{"compound": "4H-SiC", "space_group": "P6₃mc", "system": "point defect Ptᵢ, in the growth limit that most favours this defect", "method": "r2SCAN with HSE06 band edges", "remark": "further charges may be stable", "formation energy with the Fermi level at midgap [eV]": 9.70}
{"compound": "BeCuGaSe₃", "space_group": "Cc", "system": "(001)-plane biaxial strain: +1%", "method": "HSE06", "lattice parameter along the a axis [angstrom]": 6.747, "unit cell dimension b [angstrom]": 11.69, "lattice parameter c [angstrom]": 6.654, "theoretical density [g cm⁻³]": 5.096, "average nearest-neighbour interatomic distance [angstrom]": 2.292, "shortest Be–X distance (X in the first shell) [angstrom]": 2.209}